Simulation summary

## Ni-Zn-Ga compound Ni3Zn2Ga2 (space group R-3m, No. 166)
r2SCAN results
cell volume V (hexagonal axes): 269.2 Å³
number of formula units Z: 3
volume per atom: 12.82 Å³

## CdIn2GeP4 (space group I-42m, No. 121)
HSE06+D3 results
cell volume V (16 atoms): 370.7 Å³
volume per atom: 23.17 Å³

## MgHg2ZnS4 (space group I-42m)
BEEF-vdW results
cell volume V: 393.5 Å³
number of formula units Z: 2

## In2Hf3N4 (indium hafnium nitride) (space group P-3m1, No. 164)
PBEsol results
cell volume V: 120.2 Å³
number of formula units Z: 1